Simulation summary

crystal  space group  method  unit cell volume [Å³]  number of formula units Z
Al4As3P  Pmm2  r²SCAN  177.9  1